{"compound": "Cl6Hg2Mg", "space_group": "C2/m", "method": "PET-MAD-S 1.6+D3(BJ) (machine-learned potential)", "unit cell volume [Å³]": 441.5, "number of formula units Z": 2, "volume per atom [Å³]": 24.53}